Calculated properties

r²SCAN predicts that MnZn$_5$ (Cmmm, #65) has a conventional cell volume of 167.0 Å³ and a number of atoms in the cell of 12. PET-OMat-S (machine-learned potential) gives scheelite-type lead molybdenum oxide a volume of the conventional unit cell (24 atoms) of 372.3 Å³ and a volume per atom of 15.51 Å³. PBEsol predicts that GaInO3 (R3c) has a conventional cell volume (hexagonal axes) of 331.9 Å³ and a number of atoms in the cell of 30. PET-MAD-S 1.6 (machine-learned potential) gives CrO$_6$W (Pmm2, #25) (remark: doubtful: it relaxed to a cell whose proportions differ from the given one's by over 8%) a cell volume (Z = 1) of 111.8 Å³. LDA predicts that BaP$_2$Pd$_2$ (I4/mmm, #139) has a unit cell volume of 180.3 Å³, a number of formula units Z of 2 and a volume per atom of 18.03 Å³. PBEsol gives N$_2$TiV$_2$W (Imm2, #44) a unit cell volume (12 atoms) of 135.0 Å³. revTPSS predicts that calcite-type gallium orthoborate has a volume of the conventional unit cell (hexagonal axes, 30 atoms) of 261.3 Å³. vdW-DF-cx gives Pb3O2(OH)2 (P-421c) a unit cell volume of 588.2 Å³ and a number of formula units Z of 4.